Simulation summary

Task: estimate the strained cells' stresses (r²SCAN) result for CdZn7Se8 (space group F-43m).
Answer: longitudinal modulus M passed to AMSET 99 GPa

Q: What does strained cells' stresses (r²SCAN) give for HgCdIn4Se8 (space group F-43m) (temperature: 600, bands: hse06, carriers: holes, doping: 19)?
A: The longitudinal modulus M passed to AMSET is 84 GPa.

Q: What does strained cells' stresses (r²SCAN) give for BaMg2Bi2 (space group P-3m1) (temperature: 900, bands: hse06, carriers: holes, doping: 19)?
A: The longitudinal modulus M passed to AMSET is 68 GPa.

Q: What does strained cells' stresses (r²SCAN) give for Cu3Mg2SbO6 (space group R-3c)?
A: The longitudinal modulus M passed to AMSET is 204 GPa.

Task: estimate the strained cells' stresses (r²SCAN+rVV10) result for CdInAlTe4 (space group I-4).
Answer: longitudinal modulus M passed to AMSET 54 GPa

Q: What does strained cells' stresses (r²SCAN) give for Bi2In4S9 (space group P-3c1)?
A: The longitudinal modulus M passed to AMSET is 109 GPa.

Task: estimate the strained cells' stresses (r²SCAN) result for IrSbTe (space group P213) (temperature: 900, bands: hse06, carriers: holes, doping: 19).
Answer: longitudinal modulus M passed to AMSET 252 GPa

Q: What does strained cells' stresses (r²SCAN) give for Ga2SiSe (space group I-42d)?
A: The longitudinal modulus M passed to AMSET is 114 GPa.